First-principles data

formula & space group & method & remark & result \\
\hline
CsNa2 & I41/amd & DFT (r2SCAN) & - & unit-cell volume (Z = 4) 798.1 Å³ \\
CuSn2 & Fm-3m & r2SCAN+rVV10 & - & unit cell volume 262.3 Å³; number of atoms in the cell 12 \\
Ba2Fe2Rh2BiAs3 & C2 & MACE-MPA-0 (machine-learned potential) & doubtful: it relaxed to a cell whose proportions differ from the given one's by over 8% & conventional cell volume 450.2 Å³; number of formula units Z 2; volume per atom 22.51 Å³ \\
Sn3HgCs2S8 & P212121 & DFT-PBE & - & volume of the unit cell 1952 Å³; number of formula units Z 4; volume per atom 34.86 Å³ \\
ScMnPb & P-62m & DFT-PBEsol & - & conventional cell volume 176.8 Å³; number of atoms in the cell 9; volume per atom 19.64 Å³ \\
Mg2BaF6 & Fm-3m & hybrid DFT (HSE06) & - & volume of the unit cell 505.1 Å³; number of atoms in the cell 36 \\
zinc chromite (ZnCr2O4) & Fd-3m & vdW-DF3-opt2 & - & unit-cell volume 575.1 Å³; number of formula units Z 8; volume per atom 10.27 Å³ \\
CsKH6GeO6 & R3 & DFT-PBE & - & cell volume V (hexagonal axes) 530.0 Å³; number of formula units Z 3 \\
CsSmO2 & P63/mmc & DFT (r2SCAN) & - & unit cell volume (Z = 2) 156.2 Å³ \\
Ti4CO3 & Pm-3m & DFT (r2SCAN) & - & cell volume 78.46 Å³; number of formula units Z 1 \\
In2PSb & R3m & PET-OMAD-S (machine-learned potential) & - & unit-cell volume (hexagonal axes) 357.3 Å³; number of formula units Z 3 \\
antifluorite dicalcium stannide & - & DFT-PBEsol & - & unit cell volume (12 atoms) 416.6 Å³; volume per atom 34.72 Å³ \\
MgCdZn4O6 & P3m1 & DFT-PBEsol & - & volume of the conventional unit cell 150.2 Å³; number of atoms in the cell 12 \\
K2CoMnF8 & P21/c & PBE+U & - & cell volume V 351.1 Å³; number of formula units Z 2; volume per atom 14.63 Å³ \\
Cd2SeTe & P3m1 & hybrid DFT (HSE06) & - & unit cell volume 128.4 Å³; number of formula units Z 1 \\
Zn3Cd2MgO6 & P3m1 & DFT (LDA) & - & unit cell volume 150.6 Å³; number of formula units Z 1; volume per atom 12.55 Å³ \\
AlB2-type ZrB2 & P6/mmm & r2SCAN-L & - & unit-cell volume 30.84 Å³; number of formula units Z 1 \\
NbSc2Si2 & P4/mbm & SevenNet-l3i5 (machine-learned potential) & - & cell volume V 182.7 Å³; number of formula units Z 2 \\
SnPdCuAg & Pm & DFT-PBEsol & - & conventional cell volume (8 atoms) 126.9 Å³ \\
La2NiIr3Al4 & P-4m2 & DFT (r2SCAN) & - & volume of the conventional unit cell (Z = 1) 185.9 Å³ \\
Ni4PdSc5 & P4/mmm & SevenNet-0 (machine-learned potential) & - & volume of the conventional unit cell 163.2 Å³; number of atoms in the cell 10; volume per atom 16.32 Å³ \\
KAg2Cl3 & Immm & SevenNet-l3i5 (machine-learned potential) & - & cell volume V (Z = 2) 321.2 Å³ \\
titanium nitride fluoride (TiNF) & Imma & r2SCAN+rVV10 & - & cell volume 148.3 Å³; number of atoms in the cell 12 \\
K2SnHfSe4 & P-1 & DFT-PBEsol & - & volume of the conventional unit cell 429.0 Å³; number of formula units Z 2 \\